Simulation summary

Q: What does r²SCAN+rVV10 give for cubic Sc2HgSe4 (#227)?
A: The mass per unit volume is 5.66 g cm⁻³, the energy relative to competing phases is 11 meV per atom and the cohesion energy is 4.33 eV atom⁻¹.

Q: What does DFT (r2SCAN) give for tetragonal SrRbSb (#129)?
A: The mass per unit volume is 3.54 g cm⁻³, the energy relative to competing phases is 17 meV per atom and the cohesion energy is 2.66 eV atom⁻¹.

Q: What does DFT (r2SCAN) give for hexagonal MoScN2 (#194)?
A: The mass per unit volume is 6.71 g cm⁻³, the energy relative to competing phases is 131 meV per atom, the cohesion energy is 6.04 eV atom⁻¹ and the DOS at E_F is 0.76 per eV per atom.

Q: What does DFT (r2SCAN) give for cubic GaMg3N (#221)?
A: The mass per unit volume is 3.37 g cm⁻³, the energy relative to competing phases is 91 meV per atom, the cohesion energy is 3.00 eV atom⁻¹ and the DOS at E_F is 0.27 per eV per atom.